Calculated properties

crystal, symmetry, theory, result
monoclinic MgRh4Ir, C2/m, r2SCAN, conventional cell volume (12 atoms) 169.8 Å³
tetragonal NbPd4, I4/m, MACE-MPA-0 (machine-learned potential), conventional cell volume (10 atoms) 157.6 Å³